DFT results

crystal & space group & functional & remark & ΔH$_{f}$ [eV per atom] \\
\hline
HfAu$_{3}$ & #59 & r²SCAN, corrected for spin-orbit coupling & - & -0.53 \\
RbB3S5 & P1 & rSCAN & doubtful: it includes the strain energy of another functional's geometry & -0.76 \\
Sc$_{5}$TiIn$_{6}$ & #71 & r²SCAN & - & -0.51 \\
W$_{2}$TeS$_{3}$ & #187 & r²SCAN+rVV10 & - & -0.64 \\
Sr$_{3}$Ni$_{2}$CmO$_{8}$ & #38 & r²SCAN+U & - & -2.40 \\
CaPd$_{4}$In$_{2}$Ga & #166 & r²SCAN & - & -0.64 \\
MgZrOsSn & F-43m & r²SCAN+rVV10 & - & -0.32 \\
Mg4Sc3Ag & Im-3m & r²SCAN-L & - & -0.03 \\
Au$_{2}$AgIn & #119 & BLYP & doubtful: it includes the strain energy of another functional's geometry & -0.02 \\
BaCu$_{2}$Te$_{2}$ & #62 & r²SCAN+rVV10 & - & -0.87 \\
HfCo$_{2}$Bi & #194 & r²SCAN+rVV10 & - & -0.07 \\
Sr$_{8}$MnFe$_{7}$O$_{24}$ & #221 & r²SCAN+U & - & -2.27 \\
TiSiC$_{2}$ & #115 & LDA & doubtful: it includes the strain energy of another functional's geometry & 0.00 \\
TaNbCr4 & F-43m & PBEsol & - & -0.08 \\
cubic double perovskite Ba$_{2}$YBiO$_{6}$ & - & r²SCAN & - & -2.67 \\
Ti$_{3}$W & #11 & r²SCAN & - & 0.04 \\
RbAuI$_{3}$ & #12 & r²SCAN+rVV10 & - & -0.75 \\
HfPdCdAl & #216 & MACE-MPA-0 (machine-learned potential) & - & -0.34 \\
InGa$_{3}$S$_{6}$ & #1 & r²SCAN+rVV10 & - & -0.79 \\
Li2PbCeBr8 & P-1 & r²SCAN+rVV10 & - & -1.53 \\
RbAtBr2 & R-3m & r²SCAN+rVV10 & - & -1.01 \\
ZrTi$_{4}$Te$_{8}$ & #166 & r²SCAN+rVV10 & - & -0.84 \\
Co$_{3}$PdPt$_{2}$ & #193 & r²SCAN & - & 0.00 \\
CsAg$_{2}$I$_{3}$ & #62 & r²SCAN+rVV10 & - & -0.79 \\
TiIrGeSi & #65 & r²SCAN & - & -0.34 \\
Cd$_{4}$STe$_{3}$ & #31 & optPBE-vdW & - & -0.49 \\
PdAgZn$_{4}$ & #12 & r²SCAN & - & -0.22 \\
BaSm$_{2}$CoO$_{5}$ & #71 & r²SCAN+U & - & -3.08 \\
RbCr$_{3}$S$_{5}$ & #12 & r²SCAN & - & -1.18 \\
As$_{2}$Cl$_{4}$ & #2 & rev-vdW-DF2 & - & -0.71 \\
CsSc(HPO$_{4}$)$_{2}$ & #14 & r²SCAN & - & -2.49 \\
Cu2ZnSiS2Se2 & Fmm2 & rev-vdW-DF2 & doubtful: it includes the strain energy of another functional's geometry & -0.50 \\